DFT results

Cu7Ga [#225] by GFN1-xTB (tight binding) -> compression modulus 69 GPa
HfN4NbTi2 [#25] by PET-OMat-S (machine-learned potential) -> compression modulus 267 GPa